Computed values

r2SCAN+D3(BJ) gives carbon dioxide (space group #166) (pressurized to 1 GPa) a strong-absorption edge at α = 10 × 10⁴ cm⁻¹ of 8.402 eV, a R(589 nm) of 5.176 %, an optical constant n at 589 nm of 1.589, an optical extinction coefficient at a wavelength of 589 nm of 0.000, an optical constant n at 193 nm of 1.829 and an optical extinction coefficient at a wavelength of 193 nm of 0.000. Measurements on CO2 (solid, Pa-3) at ambient pressure find a refractive index of 1.41 (at 589 nm).
r2SCAN+rVV10 gives a film of WS₂(0001) (P6₃/mmc) on AgAlO₂(101̄0) (P6₃/mmc) a work of separation (WoS) of 0.412 J m⁻², a smallest cross-interface atomic separation of 2.93 Å and a dipole potential step across the interface of -0.0323 eV.